DFT results

monoclinic Ag4Te3Se2 (C2/m) was studied in r2SCAN+rVV10, where its cell volume V (18 atoms) equals 478.6 Å³.
Within PBEsol, tetragonal TiZrSe4 (P4/mmm) is found to have a cell volume V of 130.1 Å³ and a number of formula units Z of 1.
Within PBEsol, orthorhombic PdPtFe2 (Pmmm) is found to have a cell volume V (4 atoms) of 53.48 Å³ and a volume per atom of 13.37 Å³.
MgCdScN (R3m) was studied in GAM, where its cell volume V (hexagonal axes, 48 atoms) equals 876.4 Å³.